Compound	Space group	Theory	Result
Y2MgRhO6	P21/c	r2SCAN meta-GGA	E_hull 20 meV per atom; atomization energy per atom 6.06 eV per atom; mass density 5.88 g/cm3
orthorhombic Cs3Ge2Br3Cl4	Imm2, no. 44	r2SCAN+rVV10	E_hull 18 meV per atom; atomization energy per atom 3.24 eV per atom; mass density 3.75 g/cm3
rhombohedral Pu2H4Se	R-3m, no. 166	r2SCAN meta-GGA	E_hull 0.0 meV per atom; atomization energy per atom 3.58 eV per atom; mass density 10.05 g/cm3; DFT+SOC formation energy -0.943 eV per atom
LiBaPuTe3	Cmcm	r2SCAN+rVV10	E_hull 0.0 meV per atom; atomization energy per atom 4.12 eV per atom; mass density 6.46 g/cm3; DFT+SOC formation energy -1.590 eV per atom